DFT results

Compound & Symmetry & Theory & Result \\
\hline
Mg1 Se6 Zn5 & Cm, no. 8 & PBEsol & unit cell volume (Z = 2) 551.2 Å³ \\
LuO(OH) (lutetium oxyhydroxide) & Pmn21, no. 31 & r²SCAN & unit cell volume 86.96 Å³; number of atoms in the cell 8 \\